According to strained cells' stresses (r2SCAN+rVV10), BiInSnGeTe6 (P-3) (temperature: 900, bands: hse06, carriers: electrons, doping: 19) has a longitudinal elastic constant supplied to AMSET of 43 GPa.